Formula & Space group & Functional & Remark & Result \\
\hline
Pb₅Ge₂Si₅ & No. 25 & PET-MAD-S 1.6 (machine-learned potential) & - & volume of the unit cell (Z = 1) 345.4 Å³ \\
LaCuO3 & Pm-3m & r²SCAN+U & - & volume of the unit cell (Z = 1) 56.85 Å³ \\
Rb3CeSc2Te6 & C2/m & r²SCAN+rVV10 & - & volume of the unit cell 856.6 Å³; number of atoms in the cell 24 \\
Sr₂CaPbSe₄ & No. 123 & r²SCAN+rVV10 & - & volume of the unit cell (Z = 1) 232.1 Å³; volume per atom 29.01 Å³ \\
MgLaPt₂Al₂ & No. 164 & LDA & - & volume of the unit cell (Z = 1) 113.3 Å³ \\
RhSBr & No. 156 & rev-vdW-DF2 & - & volume of the unit cell (3 atoms) 61.41 Å³ \\
PtCu3 & P63/mmc & EAM (force field) & - & volume of the unit cell 94.54 Å³; number of formula units Z 2; volume per atom 11.82 Å³ \\
Co₂InGe₂ & No. 12 & PBEsol & - & volume of the unit cell 149.0 Å³; number of atoms in the cell 10 \\
Mg₆Pd₁₀Ag & No. 162 & r²SCAN & - & volume of the unit cell (17 atoms) 269.6 Å³ \\
CaIrRuGe₂ & No. 119 & HSE06 & - & volume of the unit cell 179.1 Å³; number of formula units Z 2 \\
Tl2InTaS5 & P21/m & r²SCAN & - & volume of the unit cell (72 atoms) 1758 Å³ \\
HfZrFe₂ & No. 225 & r²SCAN & - & volume of the unit cell 252.3 Å³; number of atoms in the cell 16 \\
Li7O2Cl3 & I4/mmm & r²SCAN+rVV10 & - & volume of the unit cell (Z = 2) 295.2 Å³ \\
Sr3CaCu2 & Pm & r²SCAN & - & volume of the unit cell 218.4 Å³; number of atoms in the cell 6 \\
TaNbMoWSe₈ & No. 6 & r²SCAN+D3(BJ) & - & volume of the unit cell 254.2 Å³; number of atoms in the cell 12 \\
Cr₃B₄ & No. 71 & r²SCAN & - & volume of the unit cell 114.9 Å³; number of atoms in the cell 14 \\
NbSi3CGe3 & Amm2 & PBEsol & - & volume of the unit cell (16 atoms) 246.7 Å³ \\
CuCd & No. 221 & LAK & - & volume of the unit cell (2 atoms) 34.12 Å³ \\
C₁₅H₁₃FN₂O & No. 5 & r²SCAN+rVV10 & - & volume of the unit cell (128 atoms) 1206 Å³; volume per atom 9.420 Å³ \\
TaAsSe & P4/nmm & mBEEF & - & volume of the unit cell (6 atoms) 108.6 Å³ \\
C₁₂H₆F₆N₂O & No. 15 & r²SCAN+rVV10 & - & volume of the unit cell 1131 Å³; number of atoms in the cell 108; volume per atom 10.47 Å³ \\
Ca26PdS27 & I4/mmm & r²SCAN & - & volume of the unit cell 2474 Å³; number of formula units Z 2 \\
Hf₂IrCo₃ & No. 166 & r²SCAN+rVV10 & doubtful: the cells may be in different spin or electronic states, so their differences needn't come from the stated change & volume of the unit cell (hexagonal axes, Z = 3) 259.7 Å³; volume per atom 14.43 Å³ \\
LuScSi₂O₇ & No. 5 & SevenNet-0+D3(BJ) (machine-learned potential) & - & volume of the unit cell (Z = 2) 264.4 Å³; volume per atom 12.02 Å³ \\